Computed values

ZnCN2 [#122], Mg at the Zn position by r2SCAN with HSE06 band edges (remark: further charges may be stable) => zero phonon line (electron capture at charge +1) 4.68 eV, relaxation energy (electron capture at charge +1) 1.47 eV, mean phonon energy (electron capture at charge +1) 33 meV, lower bound on the Huang Rhys factor (electron capture at charge +1) 44.8, classical barrier to nonradiative capture (electron capture at charge +1) 1.76 eV, emission peak if radiative (electron capture at charge +1) 3.21 eV
BaCuSeF [#129], Ni at the Cu position by r2SCAN with HSE06 band edges => zero phonon line (hole capture at charge -1) 1.51 eV, relaxation energy (hole capture at charge -1) 0.34 eV, mean phonon energy (hole capture at charge -1) 16 meV, lower bound on the Huang Rhys factor (hole capture at charge -1) 21.3, classical barrier to nonradiative capture (hole capture at charge -1) 1.00 eV, emission peak if radiative (hole capture at charge -1) 1.17 eV